At the SevenNet-0 (machine-learned potential) level, C15 Al2La shows a cell volume of 540.1 Å³ and a number of formula units Z of 8. According to GGA-PBEsol, Nb2TaV3 (space group R-3m) has a cell volume V (hexagonal axes) of 281.8 Å³ and a number of atoms in the cell of 18. At the r2SCAN meta-GGA level, Heusler AlTiRu2 shows a cell volume (16 atoms) of 221.8 Å³. At the PET-OMat-S (machine-learned potential) level, Al4CuIr2Ru (space group No. 99) shows a volume of the unit cell (Z = 1) of 108.2 Å³. At the GGA-PBE level, ZnCaO2 (space group No. 156) shows a unit cell volume of 120.9 Å³ and a number of formula units Z of 2. At the r²SCAN+rVV10 level, PdTe (space group No. 166) shows a volume of the unit cell (hexagonal axes, 12 atoms) of 271.5 Å³ and a volume per atom of 22.62 Å³. At the TM level, MnNb5 (space group No. 65) shows a cell volume V (12 atoms) of 199.0 Å³. According to HSE03, ScCu4In (space group F-43m) has a unit cell volume of 355.9 Å³ and a number of atoms in the cell of 24. At the GGA-PBEsol level, Sc3AlInN5 (space group Imm2) shows a conventional cell volume of 219.2 Å³ and a number of formula units Z of 2. According to MACE-MPA-0 (machine-learned potential), ScBiO3 (space group No. 221) has a conventional cell volume of 68.24 Å³ and a number of formula units Z of 1. According to optPBE-vdW, LuRb3Cl6 (space group No. 148) has a volume of the unit cell (hexagonal axes, 30 atoms) of 1034 Å³. According to MACE-MPA-0+D3(BJ) (machine-learned potential), wurtzite CuCl has a cell volume V (Z = 2) of 75.40 Å³. At the r2SCAN meta-GGA level, MnZr3 (space group No. 63) shows a unit-cell volume (16 atoms) of 340.8 Å³. According to GGA-PBEsol, Al4NiCo2Ir (space group No. 25) has a volume of the unit cell of 96.21 Å³ and a number of atoms in the cell of 8. According to DFT-LDA, HgZnSe2 (space group P63mc) has a volume of the unit cell of 196.7 Å³ and a number of atoms in the cell of 8. At the r2SCAN meta-GGA level, TaGe (space group No. 198) shows a unit cell volume of 133.4 Å³ and a number of atoms in the cell of 8. According to r²SCAN+rVV10, AuAgP3 (space group No. 12) has a volume of the unit cell (Z = 4) of 384.2 Å³ and a volume per atom of 19.21 Å³. At the r²SCAN+rVV10 level, YCBr (space group No. 12) shows a cell volume of 257.3 Å³ and a number of formula units Z of 4. According to GGA-PBE, YB6 (space group Pm-3m) has a cell volume V (7 atoms) of 68.81 Å³. According to r2SCAN meta-GGA, SrNaSb (space group No. 189) has a conventional cell volume of 287.3 Å³ and a number of atoms in the cell of 9. At the r2SCAN meta-GGA level, CdLi2Ge (space group No. 225) shows a volume of the conventional unit cell (16 atoms) of 260.0 Å³ and a volume per atom of 16.25 Å³. At the r²SCAN+rVV10 level, PuOCl2 (space group No. 71) shows a unit cell volume of 187.8 Å³, a number of atoms in the cell of 8 and a volume per atom of 23.48 Å³. At the r2SCAN meta-GGA level, Zn3In2As2Se2S (space group Imm2) shows a conventional cell volume of 486.2 Å³, a number of formula units Z of 2 and a volume per atom of 24.31 Å³. At the GGA-PBEsol level, ZnNi2Co (space group No. 123) shows a unit cell volume (Z = 1) of 43.81 Å³. At the SevenNet-l3i5 (machine-learned potential) level, ZrO2 (space group No. 60) shows a conventional cell volume of 155.3 Å³ and a number of formula units Z of 4. According to PET-MAD-S 1.6 (machine-learned potential), Zr3Si (space group No. 221) has a unit cell volume (Z = 1) of 79.27 Å³. At the r²SCAN+U level, Cs7Na5Ce4F24 (space group R3m) shows a unit-cell volume (hexagonal axes) of 2335 Å³, a number of atoms in the cell of 120 and a volume per atom of 19.46 Å³. At the r2SCAN meta-GGA level, Pt3RhP8 (space group No. 148) shows a unit cell volume (hexagonal axes) of 559.4 Å³ and a number of formula units Z of 3. According to HSE06 hybrid DFT, KFrCl2 (space group No. 166) has a unit cell volume (hexagonal axes) of 463.1 Å³, a number of formula units Z of 3 and a volume per atom of 38.59 Å³. According to r²SCAN+rVV10, Ag16Hg8Sn7MoSe32 (space group Cm) has a volume of the conventional unit cell (Z = 2) of 3515 Å³. According to HSE06 hybrid DFT, Au3SbSeTe3 (space group No. 160) has a volume of the unit cell (hexagonal axes) of 637.0 Å³ and a number of formula units Z of 3. According to GGA-PBE, VWGe2 (space group No. 25) has a conventional cell volume of 61.10 Å³ and a number of atoms in the cell of 4.